First-principles data

When Fe2Al3Ga [Fd-3m] is calculated with BEEF-vdW, the unit cell volume is 1307 Å³ and the number of atoms in the cell is 96.
When TiRe5N3 [P63mc] is calculated with DFT-r2SCAN, the unit cell volume is 204.3 Å³ and the number of formula units Z is 2.